DFT (r2SCAN) run on Mn6BGe2 (space group P-62m), neutral Mn vacancy (13-fold site), 27-atom cell finished: DOS near EF (about ±0.4 eV) = 0.522 states/eV per atom, spin polarization P close to the Fermi level = -41.28 %, total spin moment per cell = 53.62 Bohr magnetons, maximum site-projected spin moment = 3.488 Bohr magnetons
HISS run on Ir3RhIn4 (space group I4/mmm), neutral Ir vacancy (8-fold site), 32-atom cell finished: DOS near EF (about ±0.4 eV) = 0.324 states/eV per atom
DFT-LDA run on TiMo5Al2 (space group P-4m2) finished: DOS near EF (about ±0.4 eV) = 0.678 states/eV per atom
BEEF-vdW run on Sr4BiMoH4 (space group Cmmm) finished: DOS near EF (about ±0.4 eV) = 0.249 states/eV per atom, spin polarization P close to the Fermi level = 6.35 %, maximum site-projected spin moment = 3.632 Bohr magnetons